Calculations on orthorhombic As2SO6 (P21212, orthorhombic) with r²SCAN+rVV10 yield an elastic constant (C11) of 65.6 GPa, an elastic constant (C12) of 35.6 GPa, an elastic constant (C13) of 6.2 GPa, an elastic constant (C22) of 54.7 GPa, an elastic constant (C23) of 17.1 GPa and an elastic constant (C33) of 38.1 GPa.
Calculations on monoclinic Y6P5Te (C2/m, monoclinic) with r²SCAN yield an elastic constant (C11) of 161 GPa, an elastic constant (C12) of 41.7 GPa, an elastic constant (C13) of 54.4 GPa, an elastic constant (C22) of 163 GPa, an elastic constant (C23) of 54.4 GPa and an elastic constant (C33) of 150 GPa.
With GGA-PBEsol, we obtain for rhombohedral CdHg6S7 (R3m, rhombohedral) a lowest optical phonon at the zone centre (negative if imaginary) of 15.86 cm⁻¹.
Calculations on tetragonal Pt5InTe (P4/mmm, tetragonal) with r²SCAN yield a bulk modulus of 177 GPa.
With r²SCAN, we obtain for Y4NiS3 (P2/c) a plasma frequency of 1.91 eV, a rms Fermi velocity of 2.82 ×10⁵ m/s, a resistivity times mean free path of 40.0 ×10⁻¹⁶ Ω m², a lowest plasma frequency of 1.64 eV, a highest plasma frequency of 2.13 eV and a resistivity times mean free path along best axis of 32.3 ×10⁻¹⁶ Ω m².
With r²SCAN, we obtain for hexagonal RbNbTe2 (P-6m2, hexagonal) a band edge's slope at 300 K (conduction edge at a fixed lattice) of -0.27 meV/K, a band edge's zero point shift (conduction edge at a fixed lattice) of -30 meV and a band edge's shift at 300 K (conduction edge at a fixed lattice) of -91 meV.
With r²SCAN, we obtain for monoclinic Ni3Sn4 (C2/m, monoclinic) (at 600 kelvin) a median free path (heat carriers) of 13 nm, a median speed (heat carriers) of 2.3 km/s and a median lifetime (heat carriers) of 4.9 ps.
With revTPSS, we obtain for ZrTiSiGe (Pmmm) a volume of 17 Å³ per atom.
With r²SCAN+rVV10, we obtain for amorphous Sn34Ga28Zn26Si12 oxide (remark: a learned potential made the glass; this method failed its lab check; its conductivities tend to be low) a Allen-Feldman thermal conductivity (100 K) of 0.433 W/(m K), a Allen-Feldman thermal conductivity (150 K) of 0.566 W/(m K), a Allen-Feldman thermal conductivity (200 K) of 0.654 W/(m K), a Allen-Feldman thermal conductivity (250 K) of 0.714 W/(m K), a Allen-Feldman thermal conductivity (400 K) of 0.807 W/(m K) and a Allen-Feldman thermal conductivity (500 K) of 0.836 W/(m K).
Calculations on orthorhombic tantalum digermanide (Fddd, orthorhombic) with r²SCAN yield a lowest optical phonon at the zone centre (negative if imaginary) of 101.0 cm⁻¹.
Calculations on orthorhombic MgZnPtO4 (Imma, orthorhombic) with r²SCAN yield a formation energy of -1.6 eV per atom.
With r²SCAN+rVV10, we obtain for orthorhombic SrSn2Se4 (Fdd2, orthorhombic) (remark: it relaxed far from the starting structure) a formation energy of -1.0 eV per atom.
With HSE, we obtain for orthorhombic AgPdF5 (Immm, orthorhombic) a sizes of the largest moments within atomic spheres (Ag) of 0.35 μB.
With r²SCAN+rVV10, we obtain for K2EuSiSe5 (P21/c) a shear modulus of 14.9 GPa, a Young's modulus of 38.1 GPa, a Poisson ratio of 0.28, a density of 4.33 g/cm³, a hydrostatic bulk modulus of 28.8 GPa and a universal anisotropy index of 0.55. Experimentally, it has a density of 4.236 g/cm³ (monoclinic, 171 K, calculated from X-ray cell).
Calculations on orthorhombic Y4GaGe3 (Pmm2, orthorhombic) with r²SCAN yield a bulk modulus of 83 GPa.
Calculations on the random-alloy phase of CdxMg1−xSe (x = 0.486) (F-43m, cubic) with HSE yield a calculated band gap with spin-orbit coupling of 2.38 eV and a calculated gap bowing of 0.49 eV.